First-principles data

Within r2SCAN meta-GGA, Ag3 Bi3 Ca2 S8 [R$\bar{3}$m] is found to have a unit cell volume (hexagonal axes) of 1085 Å³ and a number of formula units Z of 3.
Within HSE12s, As1 Bi1 Ga1 In1 [P3m1] is found to have a cell volume V of 120.3 Å³, a number of formula units Z of 1 and a volume per atom of 30.07 Å³.
Within PBE+U, EuCu4P2 [P42/mnm] is found to have a volume of the conventional unit cell of 211.3 Å³ and a number of formula units Z of 2.
Co5 Ge1 [P2/m] was studied in DFT (PBEsol) (remark: doubtful: it relaxed to a cell whose proportions differ from the given one's by over 8%), where its conventional cell volume (6 atoms) equals 64.32 Å³.
Within SevenNet-0 (machine-learned potential), Co2 Ge2 Ni2 Pd2 Si1 [Pm] is found to have a cell volume V of 115.8 Å³ and a number of formula units Z of 1.
In1 N5 Sc4 [C2/m] was studied in SevenNet-l3i5 (machine-learned potential), where its cell volume V equals 236.4 Å³ and its number of formula units Z equals 2.
Within r2SCAN meta-GGA, Ba1 Pt1 Sn2 [R$\bar{3}$m] is found to have a cell volume V (hexagonal axes, Z = 3) of 341.9 Å³.
Within MACE-MPA-0 (machine-learned potential), Ru3Co2Ag5 [R-3m] is found to have a unit cell volume (hexagonal axes) of 472.3 Å³ and a number of atoms in the cell of 30.